DFT results

Task: estimate the r²SCAN result for amorphous Co55Fe31B14 (remark: a learned potential made the glass).
Answer: vibrational entropy (300 K) 3.18 k_B per atom and phonon zero-point energy 44.6 meV per atom

Q: What does PBEsol+DMFT give for lutetium scandium iron carbide (LuScFe4C4) [No. 22]?
A: The γ is 17.19 mJ/(mol K²).

Q: What does r2SCAN+rVV10 give for La8As3Te4Se [No. 166]?
A: The convex hull distance ΔE_hull is 0.0 meV per atom, the cohesive energy is 5.43 eV/atom, the N(EF) is 0.41 per eV per atom, the unenhanced Sommerfeld coefficient γ is 15.4 mJ/(mol K²), the volumetric mass density is 6.37 g/cm3 and the formation energy with SOC is -1.947 eV/atom.

Task: estimate the PBEsol+DMFT result for lanthanum nickel germanide (LaNiGe) [No. 187] (remark: doubtful: the k-mesh, or the interpolation on it, may be too coarse).
Answer: γ 6.537 mJ/(mol K²)

Q: What does r2SCAN+rVV10 give for As35Sb31Se34 glass (at.%) (remark: a learned potential made the glass)?
A: The vibrational entropy (300 K) is 5.18 k_B per atom and the phonon zero-point energy is 23.6 meV per atom.

Q: What does r²SCAN give for yttrium silver selenide (YAgSe2) [No. 19]?
A: The heat capacity Cv at 50 K is 45.6 J/(mol K), the heat capacity Cv at 100 K is 77.2 J/(mol K), the heat capacity Cv at 200 K is 93.2 J/(mol K), the heat capacity Cv at 298 K is 96.8 J/(mol K), the heat capacity Cv at 600 K is 98.8 J/(mol K) and the heat capacity Cv at 1000 K is 99.6 J/(mol K).

Q: What does r²SCAN give for strontium palladium gold arsenide (Sr2PdAuAs2) [No. 187]?
A: The convex hull distance ΔE_hull is 0.0 meV per atom, the cohesive energy is 3.89 eV/atom, the N(EF) is 0.19 per eV per atom, the unenhanced Sommerfeld coefficient γ is 2.70 mJ/(mol K²), the volumetric mass density is 7.17 g/cm3 and the formation energy with SOC is -1.080 eV/atom.

Task: estimate the r²SCAN result for the Zr-Zn compound Zr4Zn3 [No. 139].
Answer: convex hull distance ΔE_hull 97 meV per atom, cohesive energy 4.06 eV/atom, N(EF) 0.74 per eV per atom, unenhanced Sommerfeld coefficient γ 12.25 mJ/(mol K²) and volumetric mass density 6.87 g/cm3

Q: What does r²SCAN give for CaP2S6 [C2/c]?
A: The heat capacity Cv at 50 K is 51.3 J/(mol K), the heat capacity Cv at 100 K is 106.2 J/(mol K), the heat capacity Cv at 200 K is 164.7 J/(mol K), the heat capacity Cv at 298 K is 190.8 J/(mol K), the heat capacity Cv at 600 K is 214.2 J/(mol K) and the heat capacity Cv at 1000 K is 220.5 J/(mol K).

Task: estimate the r²SCAN result for silver antimonide (Ag8Sb) [No. 139].
Answer: convex hull distance ΔE_hull 30 meV per atom, cohesive energy 2.80 eV/atom, N(EF) 0.27 per eV per atom, unenhanced Sommerfeld coefficient γ 5.67 mJ/(mol K²), volumetric mass density 10 g/cm3 and formation energy with SOC 0.031 eV/atom

Q: What does r²SCAN give for MnSi3P3 [P21]?
A: The convex hull distance ΔE_hull is 83 meV per atom, the cohesive energy is 4.10 eV/atom, the N(EF) is 0.21 per eV per atom, the unenhanced Sommerfeld coefficient γ is 3.36 mJ/(mol K²) and the volumetric mass density is 3.36 g/cm3.

Task: estimate the r²SCAN result for the Sc-Mg-Zn compound Sc2MgZn3 [No. 164].
Answer: convex hull distance ΔE_hull 8 meV per atom, cohesive energy 2.71 eV/atom, N(EF) 0.57 per eV per atom, unenhanced Sommerfeld coefficient γ 7.98 mJ/(mol K²) and volumetric mass density 4.80 g/cm3